Calculations on amorphous 76.5HfO2–18.5La2O3–4.9Ta2O5 (mol%) with r2SCAN+rVV10 (remark: a learned potential made the glass) yield an average Born effective charge of Hf of 4.91 e, an average Born effective charge of La of 4.24 e, an average Born effective charge of O of -2.51 e and an average Born effective charge of Ta of 5.43 e.